Computed values

[r2SCAN] Al8 Co1 Pd2 [C2/m]: hyperbolic window width = 0.00 eV, interband ε2 averaged over 800–2500 nm = 35
[r2SCAN] Ag1 Ir2 Mg8 [C2/m]: hyperbolic window width = 0.00 eV, interband ε2 averaged over 800–2500 nm = 38
[r2SCAN] In5 Sb1 [Cmmm]: hyperbolic window width = 0.00 eV, interband ε2 averaged over 800–2500 nm = 72
[r2SCAN] Cu1 Mg3 Y1 [I4mm]: hyperbolic window width = 0.00 eV, interband ε2 averaged over 800–2500 nm = 29
[r2SCAN] Fe1 V3 Zr2 [R-3m]: hyperbolic window width = 0.00 eV, interband ε2 averaged over 800–2500 nm = 49
[r2SCAN] Al1 Au6 Ba2 Mg1 [R-3m]: hyperbolic window width = 0.00 eV, interband ε2 averaged over 800–2500 nm = 30
[r2SCAN] N1 Ti2 Zn1 [R-3m]: hyperbolic window width = 0.00 eV, interband ε2 averaged over 800–2500 nm = 27
[r2SCAN] Ga1 Rh1 Sn3 [C2/m]: hyperbolic window width = 0.00 eV, interband ε2 averaged over 800–2500 nm = 46